Calculated properties

| Crystal | Case | Method | Remark | Result |
|---|---|---|---|---|
| amorphous SiO2 | interstitial Li | DFT-HSE06 | this method failed its lab check; a learned potential made the glass; HSE06 spreads holes too much in silica | σ[ε(+1/0)] over sites, level referenced to the VBM 0.28 eV |
| amorphous LaAlO3 | B interstitial | DFT-HSE06 | this method failed its lab check; a learned potential made the glass | σ[ε(+3/+2)] over sites, level referenced to the VBM 0.28 eV; σ[ε(+2/+1)] over sites, level referenced to the VBM 0.20 eV; σ[ε(+3/+1)] over sites, level referenced to the VBM 0.23 eV |
| amorphous Y2O3 | Si substitutional on O | DFT-HSE06 | this method failed its lab check; a learned potential made the glass | σ[ε(+2/+1)] over sites, level referenced to the VBM 0.43 eV; σ[ε(+1/0)] over sites, level referenced to the VBM 0.31 eV; σ[ε(0/-1)] over sites, level referenced to the VBM 0.34 eV; σ[ε(-1/-2)] over sites, level referenced to the VBM 0.55 eV; σ[ε(+2/0)] over sites, level referenced to the VBM 0.27 eV; σ[ε(0/-2)] over sites, level referenced to the VBM 0.35 eV |